Simulation summary

## trimanganese carbide (Mn3C) (Pnma, #62)
r2SCAN meta-GGA results
zero-point volume expansion: 0.82 % of volume
volume V at T = 300 K: 10.88 Å3/atom
theoretical density at a temperature of 300 K: 6.74 g cm⁻³
static bulk modulus B0: 110 GPa
bulk modulus of elasticity at 0 K: 108 GPa
bulk modulus of elasticity at 300 K: 106 GPa
experiment: density 7.53 g/cm³ (X-ray)

## Ag2MnPbSe4 (silver manganese lead selenide) (I-42m, #121)
GGA-PBEsol results
remark: doubtful: it relaxed to a cell whose proportions differ from the given one's by over 8%
formation enthalpy: -0.18 eV/atom